Computed values

compound & space group & method & CIE 1976 lightness & colour parameter a* & CIE b* & C*$_{ab}$ \\
\hline
RhRuO$_{4}$ & I4$_{1}$md & r2SCAN & 61 & 9 & 5 & 10 \\